Simulation summary

compound; case; method; remark; result
amorphous In–Ga–Zn–O (14.3 at.% In, 14.3 at.% Ga, 14.3 at.% Zn and 57.1 at.% O); phosphorus substitutional on oxygen (P_O); HSE06 hybrid DFT; "this method failed its lab check; a learned potential made the glass"; "standard deviation over sites of the 0/-1 transition level above the valence band edge 0.36 eV; standard deviation over sites of the +1/-1 transition level above the valence band edge 0.30 eV"
rhombohedral RbNdO2(10-14)/tetragonal CuGaSe2(110) junction; -; r²SCAN+rVV10; -; "separation work 0.657 J/m2; closest atomic contact across the interface 1.82 Å; interface dipole potential step ΔV -2.06 eV"